Simulation summary

Within r2SCAN+rVV10, a bilayer of Ta₂Se₃ is found to have an out-of-plane interlayer stiffness of 63.4 GPa/nm, an in-plane interlayer spring constant per unit area (k_∥) of 14.6 GPa/nm and a van der Waals gap (nucleus to nucleus) of 2.082 Å.